MnFeF6 [C2/c] by r2SCAN+U => largest altermagnetic splitting between spin-up and spin-down bands 0.33 eV, average altermagnetic (AM) splitting of opposite-spin bands 0.120 eV, stabilization energy of the best altermagnetic state over the best non-altermagnetic state 2.9 meV per magnetic atom